At the r2SCAN+rVV10 level, CsTl2Sb (space group Cmcm) shows a distance to the convex hull of 0.0 meV/atom, a cohesive energy Ec of 2.39 eV atom⁻¹, a D(EF) of 0.11 per eV per atom, a bare Sommerfeld coefficient of 1.04 mJ/(mol K²), a crystallographic density Dx of 7.44 g/cm³ and a formation energy with SOC of -0.314 eV atom⁻¹.
At the DFT-r2SCAN level, BaPt2Zn3 (space group P6/mmm) shows a distance to the convex hull of 66 meV/atom, a cohesive energy Ec of 3.57 eV atom⁻¹, a D(EF) of 0.33 per eV per atom, a bare Sommerfeld coefficient of 4.68 mJ/(mol K²), a crystallographic density Dx of 10.24 g/cm³ and a formation energy with SOC of -0.573 eV atom⁻¹.
At the DFT-r2SCAN level, Li4Au2PbSn (space group P-4m2) shows a distance to the convex hull of 0.0 meV/atom, a cohesive energy Ec of 2.90 eV atom⁻¹, a D(EF) of 0.25 per eV per atom, a bare Sommerfeld coefficient of 4.80 mJ/(mol K²), a crystallographic density Dx of 8.78 g/cm³ and a formation energy with SOC of -0.506 eV atom⁻¹.
At the DFT-r2SCAN level, Y2RuAg2 (space group I4/mmm) shows a distance to the convex hull of 0.0 meV/atom, a cohesive energy Ec of 4.41 eV atom⁻¹, a D(EF) of 0.40 per eV per atom, a bare Sommerfeld coefficient of 4.75 mJ/(mol K²) and a crystallographic density Dx of 7.98 g/cm³.
According to DFT-r2SCAN, CaPt2Al3 (space group C2/m) has a distance to the convex hull of 65 meV/atom, a cohesive energy Ec of 5.01 eV atom⁻¹, a D(EF) of 0.40 per eV per atom, a bare Sommerfeld coefficient of 5.64 mJ/(mol K²), a crystallographic density Dx of 7.40 g/cm³ and a formation energy with SOC of -0.961 eV atom⁻¹.
At the DFT-r2SCAN level, Cu9GaAl2 (space group P4/mmm) shows a distance to the convex hull of 9 meV/atom, a cohesive energy Ec of 3.91 eV atom⁻¹, a D(EF) of 0.29 per eV per atom, a bare Sommerfeld coefficient of 8.3 mJ/(mol K²) and a crystallographic density Dx of 7.96 g/cm³.
At the DFT-r2SCAN level, Sc3Ru2Zn (space group P-3m1) shows a distance to the convex hull of 11 meV/atom, a cohesive energy Ec of 4.92 eV atom⁻¹, a D(EF) of 0.42 per eV per atom, a bare Sommerfeld coefficient of 5.94 mJ/(mol K²) and a crystallographic density Dx of 6.61 g/cm³.
At the DFT-r2SCAN level, FeIrPt2 (space group Cmmm) shows a distance to the convex hull of 70 meV/atom, a cohesive energy Ec of 5.96 eV atom⁻¹, a D(EF) of 0.77 per eV per atom, a bare Sommerfeld coefficient of 7.28 mJ/(mol K²), a crystallographic density Dx of 18.4 g/cm³ and a formation energy with SOC of -0.161 eV atom⁻¹.
At the DFT-r2SCAN level, Mg5Au3 (space group I4/mcm) shows a distance to the convex hull of 40 meV/atom, a cohesive energy Ec of 2.85 eV atom⁻¹, a D(EF) of 0.30 per eV per atom, a bare Sommerfeld coefficient of 5.76 mJ/(mol K²), a crystallographic density Dx of 7.66 g/cm³ and a formation energy with SOC of -0.513 eV atom⁻¹.
At the DFT-r2SCAN level, Sr2PdZn2P3 (space group P6_3/mmc) shows a distance to the convex hull of 3 meV/atom, a cohesive energy Ec of 3.54 eV atom⁻¹, a D(EF) of 0.14 per eV per atom, a bare Sommerfeld coefficient of 2.64 mJ/(mol K²) and a crystallographic density Dx of 4.97 g/cm³.
At the DFT-r2SCAN level, Sr3Zn2Al2 (space group Pbcm) shows a distance to the convex hull of 43 meV/atom, a cohesive energy Ec of 2.43 eV atom⁻¹, a D(EF) of 0.37 per eV per atom, a bare Sommerfeld coefficient of 6.16 mJ/(mol K²) and a crystallographic density Dx of 3.77 g/cm³.
At the DFT-r2SCAN level, Y2Pd2Sn (space group P4/mbm) shows a distance to the convex hull of 0.0 meV/atom, a cohesive energy Ec of 4.90 eV atom⁻¹, a D(EF) of 0.50 per eV per atom, a bare Sommerfeld coefficient of 5.90 mJ/(mol K²), a crystallographic density Dx of 7.72 g/cm³ and a formation energy with SOC of -0.961 eV atom⁻¹.